Ti2ZrC3 (space group P-3m1, trigonal) by r2SCAN => volume of the conventional unit cell (6 atoms) 66.78 Å³